{"formula": "Cd₂Se₃TeZn₂", "sg": "#8", "xc": "PET-OMAD-S (machine-learned potential)", "cell volume V (16 atoms) [Å³]": 424.5}
{"formula": "chromium(III) fluoride", "sg": "#167", "xc": "LAK", "cell volume V (hexagonal axes, Z = 6) [Å³]": 280.6, "volume per atom [Å³]": 11.69}
{"formula": "AlCd₃Sc₄", "sg": "#123", "xc": "r²SCAN", "cell volume V [Å³]": 169.6, "number of atoms in the cell": 8}
{"formula": "AlGa₃P₂Sb₂", "sg": "#24", "xc": "PET-OMat-S (machine-learned potential)", "cell volume V (32 atoms) [Å³]": 807.1}
{"formula": "CsLiCdTe2", "sg": "I-4m2", "xc": "PET-OMat-S (machine-learned potential)", "cell volume V (Z = 2) [Å³]": 353.0, "volume per atom [Å³]": 35.30}
{"formula": "sphalerite zinc selenide", "xc": "GGA-PBE", "cell volume V (Z = 4) [Å³]": 193.2}
{"formula": "CaHgZn2S4", "sg": "P3m1", "xc": "MACE-MPA-0 (machine-learned potential)", "cell volume V (8 atoms) [Å³]": 195.9, "volume per atom [Å³]": 24.49}
{"formula": "BiBr₂Sb", "sg": "#12", "xc": "vdW-DF-cx", "cell volume V (Z = 4) [Å³]": 529.4}
{"formula": "As₂B₄NP", "sg": "#160", "xc": "r²SCAN", "cell volume V (hexagonal axes) [Å³]": 271.7, "number of formula units Z": 3}
{"formula": "Ge₅S₄Se", "sg": "#139", "xc": "GGA-PBE", "cell volume V [Å³]": 422.7, "number of formula units Z": 2}
{"formula": "NiAu2InBi", "sg": "P3m1", "xc": "MACE-MPA-0 (machine-learned potential)", "cell volume V [Å³]": 233.1, "number of formula units Z": 2}
{"formula": "Cd₄MgTe₅", "sg": "#119", "xc": "r2SCAN+rVV10", "cell volume V [Å³]": 687.8, "number of atoms in the cell": 20}
{"formula": "Al₂GaInO₆", "sg": "#146", "xc": "GGA-PBEsol", "cell volume V (hexagonal axes) [Å³]": 291.3, "number of atoms in the cell": 30}
{"formula": "C₄Hf₃Ti₃", "sg": "#156", "xc": "GGA-PBEsol", "cell volume V [Å³]": 135.4, "number of atoms in the cell": 10}
{"formula": "InGeSb2", "sg": "R-3m", "xc": "LAK", "cell volume V (hexagonal axes, Z = 3) [Å³]": 337.1}
{"formula": "Co₂La₂Y", "sg": "#15", "xc": "r²SCAN", "cell volume V [Å³]": 507.8, "number of atoms in the cell": 20}
{"formula": "Al₄AsIn₄N₇", "sg": "#156", "xc": "GGA-PBEsol", "cell volume V (Z = 1) [Å³]": 227.3}
{"formula": "Hg₅Pt", "sg": "#65", "xc": "HSE06", "remark": "doubtful: it relaxed to a cell whose proportions differ from the given one's by over 8%", "cell volume V (Z = 2) [Å³]": 250.6, "volume per atom [Å³]": 20.88}
{"formula": "Cs4Ag2PBi", "sg": "Amm2", "xc": "LDA", "cell volume V (Z = 2) [Å³]": 566.6, "volume per atom [Å³]": 35.41}
{"formula": "CsFeO₂", "sg": "#46", "xc": "r2SCAN+rVV10", "cell volume V (Z = 4) [Å³]": 288.8}
{"formula": "In2Al5As7", "sg": "I-4m2", "xc": "PET-OMat-S+D3(BJ) (machine-learned potential)", "cell volume V [Å³]": 679.7, "number of atoms in the cell": 28, "volume per atom [Å³]": 24.27}
{"formula": "VFe2Ni3", "sg": "P4/mmm", "xc": "MACE-MPA-0 (machine-learned potential)", "cell volume V [Å³]": 69.37, "number of atoms in the cell": 6, "volume per atom [Å³]": 11.56}
{"formula": "AlAs₆Ga₂In₃", "sg": "#156", "xc": "GFN1-xTB (tight binding)", "cell volume V [Å³]": 298.4, "number of atoms in the cell": 12}
{"formula": "CePtZn", "sg": "#62", "xc": "r²SCAN", "cell volume V (Z = 4) [Å³]": 247.1}
{"formula": "Al₂CuZr", "sg": "#123", "xc": "LDA", "cell volume V (Z = 1) [Å³]": 61.94, "volume per atom [Å³]": 15.49}
{"formula": "BrLuS", "sg": "#59", "xc": "r2SCAN+rVV10", "cell volume V [Å³]": 165.1, "number of atoms in the cell": 6, "volume per atom [Å³]": 27.52}
{"formula": "Ca₅MgSe₆", "sg": "#12", "xc": "r2SCAN+rVV10", "cell volume V (24 atoms) [Å³]": 596.9}
{"formula": "IrN₂Sr₂", "sg": "#139", "xc": "PET-MAD-S 1.6 (machine-learned potential)", "cell volume V [Å³]": 192.5, "number of formula units Z": 2}
{"formula": "Lu2PbC", "sg": "P63/mmc", "xc": "r²SCAN", "cell volume V [Å³]": 168.0, "number of formula units Z": 2}
{"formula": "Ta₅W", "sg": "#123", "xc": "GGA-PBEsol", "cell volume V (Z = 1) [Å³]": 103.6}
{"formula": "Ge₄IrPt", "sg": "#123", "xc": "HSE06", "cell volume V (6 atoms) [Å³]": 104.9}
{"formula": "wurtzite gallium phosphide", "sg": "#186", "xc": "GFN1-xTB (tight binding)", "cell volume V (Z = 2) [Å³]": 90.14, "volume per atom [Å³]": 22.54}